First-principles data

Formula, Functional, Remark, Vibrational entropy at 300 K [k_B per atom], Zero-point energy [meV/atom]
amorphous 50.4Ta2O5–49.6SiO2 (mol%), r2SCAN+rVV10, a learned potential made the glass, 2.21, 81.8
a-Fe65P18Sc11C6, r²SCAN, a learned potential made the glass, 3.33, 42.6
a-Si36.36O45.45N18.18, r2SCAN+rVV10, a learned potential made the glass; the cells have voids, 1.50, 107
amorphous Ta87La7Hf6 oxide, r2SCAN+rVV10, a learned potential made the glass, 2.49, 70.6